Simulation summary

- Ba2HoTaO6 in I4/m, No. 87: r2SCAN strongest infrared line 527 cm-1, strongest infrared line's intensity 2749 km/mol, total infrared intensity 11488 km/mol, highest polar longitudinal frequency 690 cm-1
- La3Ge6N11 in P4bm, No. 100: r2SCAN strongest infrared line 723 cm-1, strongest infrared line's intensity 3924 km/mol, total infrared intensity 23266 km/mol, highest polar longitudinal frequency 1008 cm-1
- SrSn2Te3 in P-3m1, No. 164: r2SCAN+rVV10 and r2SCAN strongest infrared line 35 cm-1, strongest infrared line's intensity 1379 km/mol, total infrared intensity 2765 km/mol, highest polar longitudinal frequency 161 cm-1
- K2NaAlP2 in Ibam: r2SCAN+rVV10 and r2SCAN strongest infrared line 319 cm-1, strongest infrared line's intensity 955 km/mol, total infrared intensity 2021 km/mol, highest polar longitudinal frequency 402 cm-1